Computed values

Zn2InAl3O8 [R-3m] was studied in PBEsol, where its lowest optical-branch frequency at the BZ center (negative for an imaginary mode) equals 134.3 cm^-1, its mean clamped-ion dielectric constant equals 3.814, its κl,avg (300 K) equals 18.07 W/m-K, its lattice thermal conductivity κ⊥ (normal to c) at 300 K equals 16.38 W/m-K, its lattice thermal conductivity in the c direction at 300 K equals 21.44 W/m-K and its mean κ_lat of the monoisotopic crystal at T = 300 K equals 18.29 W/m-K.

cubic nickel aluminum phosphide (NiAlP) [F-43m, #216] was studied in r2SCAN, where its lowest optical-branch frequency at the BZ center (negative for an imaginary mode) equals 260.2 cm^-1.